Calculated properties

Bi$_{3}$I$_{3}$OS$_{2}$ in P31m by r²SCAN+rVV10 => total magnetic moment 0.00 μB per formula unit